Calculations on non-crystalline silicon-carbon-oxygen-hydrogen (58 at.% Si, 19 at.% C, 7 at.% O and 16 at.% H, 2.457 g/cc) with r2SCAN+rVV10 (remark: a learned potential made the glass; this method failed its lab check; its conductivities tend to be low) yield a harmonic (Allen-Feldman) thermal conductivity at 100 K of 0.363 W/m-K, a harmonic (Allen-Feldman) thermal conductivity at 150 K of 0.516 W/m-K, a harmonic (Allen-Feldman) thermal conductivity at 200 K of 0.616 W/m-K, a harmonic (Allen-Feldman) thermal conductivity at 250 K of 0.681 W/m-K, a harmonic (Allen-Feldman) thermal conductivity at 400 K of 0.781 W/m-K and a harmonic (Allen-Feldman) thermal conductivity at 500 K of 0.810 W/m-K.
Calculations on non-crystalline germanium-silicon-selenium (28 at.% Ge, 36 at.% Si and 36 at.% Se) with r2SCAN+rVV10 (remark: a learned potential made the glass; this method failed its lab check; its conductivities tend to be low) yield a harmonic (Allen-Feldman) thermal conductivity at 600 K of 0.242 W/m-K.
With r2SCAN+rVV10, we obtain for non-crystalline arsenic-selenium (37 at.% As and 63 at.% Se) (remark: a learned potential made the glass; this method failed its lab check; its conductivities tend to be low) a harmonic (Allen-Feldman) thermal conductivity at 100 K of 0.132 W/m-K, a harmonic (Allen-Feldman) thermal conductivity at 150 K of 0.141 W/m-K, a harmonic (Allen-Feldman) thermal conductivity at 200 K of 0.145 W/m-K, a harmonic (Allen-Feldman) thermal conductivity at 250 K of 0.147 W/m-K, a harmonic (Allen-Feldman) thermal conductivity at 400 K of 0.150 W/m-K and a harmonic (Allen-Feldman) thermal conductivity at 500 K of 0.150 W/m-K.
With r2SCAN+rVV10, we obtain for non-crystalline Ti-Nb-Ta-O (cation ratio Ti:Nb:Ta = 51:32:17) (remark: a learned potential made the glass; this method failed its lab check; its conductivities tend to be low) a harmonic (Allen-Feldman) thermal conductivity at 600 K of 1.10 W/m-K.
With r2SCAN+rVV10, we obtain for non-crystalline Al-Ge-Te-O (cation ratio Al:Ge:Te = 32:7:61) (remark: a learned potential made the glass; this method failed its lab check; its conductivities tend to be low) a harmonic (Allen-Feldman) thermal conductivity at 100 K of 0.310 W/m-K, a harmonic (Allen-Feldman) thermal conductivity at 150 K of 0.402 W/m-K, a harmonic (Allen-Feldman) thermal conductivity at 200 K of 0.465 W/m-K, a harmonic (Allen-Feldman) thermal conductivity at 250 K of 0.510 W/m-K, a harmonic (Allen-Feldman) thermal conductivity at 400 K of 0.586 W/m-K and a harmonic (Allen-Feldman) thermal conductivity at 500 K of 0.611 W/m-K.
With r2SCAN+rVV10, we obtain for amorphous Si93Al7 oxynitride with 48% N (remark: a learned potential made the glass; this method failed its lab check; its conductivities tend to be low) a harmonic (Allen-Feldman) thermal conductivity at 600 K of 1.41 W/m-K.
Calculations on non-crystalline Al-Si-O (cation ratio Al:Si = 54:46) with r2SCAN+rVV10 (remark: a learned potential made the glass; this method failed its lab check; its conductivities tend to be low) yield a harmonic (Allen-Feldman) thermal conductivity at 600 K of 1.29 W/m-K.
With r2SCAN+rVV10, we obtain for non-crystalline Sn-Ga-W-O (cation ratio Sn:Ga:W = 58:30:12) (remark: a learned potential made the glass; this method failed its lab check; its conductivities tend to be low) a harmonic (Allen-Feldman) thermal conductivity at 600 K of 0.894 W/m-K.